Computed values

KAg3SnSe4 (P-43m) was studied in GAM, where its elastic modulus C44 equals 1.63 GPa, its Hill-averaged Poisson ratio equals 0.428, its polycrystalline P-wave velocity equals 2.141 km s⁻¹, its transverse sound velocity vt of the polycrystalline aggregate equals 0.759 km s⁻¹ and its elastic Debye temperature θD equals 77.96 K.
CaGeIn4Se8 (No. 160) was studied in SevenNet-0 (machine-learned potential), where its elastic modulus C44 equals 2.54 GPa, its Hill-averaged Poisson ratio equals 0.442, its polycrystalline P-wave velocity equals 3.075 km s⁻¹, its transverse sound velocity vt of the polycrystalline aggregate equals 0.993 km s⁻¹ and its elastic Debye temperature θD equals 109.6 K.